Tb4ZrAl15 (space group R-3m) / DFT-r2SCAN / resistivity at 300 K: 22 μΩ cm